## CdGa2S4 (#5)
PBEsol results
unit-cell volume (14 atoms): 309.9 Å³